First-principles data

We ran r2SCAN+rVV10 on monoclinic LaFeBeB (Pc, #7) and found that its total spin moment per formula unit is 0.00 μB.
When cubic Mn4N (Pm-3m, #221) is calculated with r2SCAN meta-GGA, the net magnetic moment is 10.80 μB per formula unit.
When tetragonal Np2Rh2In (P4/mbm, #127) is calculated with PBEsol+D3(BJ)-ATM (remark: other calculations of this phase find no net moment), the magnetic moment is 6.69 μB/formula unit.
We ran DFT (PBEsol) on orthorhombic Y2Mg7OsAu8Sn9 (Imm2, #44) and found that its magnetic moment is 0.00 μB/formula unit.
We ran r2SCAN+rVV10 on K2CdGeSe4 (Pca21) and found that its net magnetic moment per formula unit is 0.00 μB.
When rhombohedral In2NbS2 (R3m, #160) is calculated with r2SCAN+rVV10, the net moment is 0.00 μB/formula unit.
We ran DFT (PBE) on orthorhombic Fe2CuNi5 (Pmmm, #47) (remark: another spin order may be lower) and found that its magnetic moment per formula unit is 8.90 μB.
We ran r2SCAN meta-GGA on monoclinic CoSbAs (Cc, #9) and found that its net magnetic moment is 0.00 μB/formula unit.
We ran DFT (PBE) on trigonal Li3F2 (P-3m1, #164) and found that its net magnetic moment per formula unit is 0.00 μB.
We ran r2SCAN meta-GGA on Ca6Y2O9 (P-31m) and found that its net moment is 0.00 μB per formula unit.
When trigonal Rb3AgPd2F9 (P-3m1, #164) is calculated with r2SCAN meta-GGA, the net magnetic moment per formula unit is 0.00 μB.
We ran DFT (PBEsol) on Sc2MgN (P63/mmc) and found that its magnetic moment is 0.00 μB/formula unit.
When rhombohedral MgIn6Te7 (R-3, #148) is calculated with r2SCAN meta-GGA, the magnetic moment per formula unit is 0.00 μB.
We ran r2SCAN+rVV10 on monoclinic NaSbS2 (C2, #5) and found that its magnetic moment is 0.00 μB/formula unit.
When tetragonal NaLiTe (P4/nmm, #129) is calculated with HSE06 hybrid DFT, the magnetic moment per formula unit is 0.00 μB.
When orthorhombic Mn2Fe3Pt3 (Pmm2, #25) is calculated with DFT (PBEsol) (remark: doubtful; another spin order may be lower), the total magnetic moment per formula unit is 5.91 μB.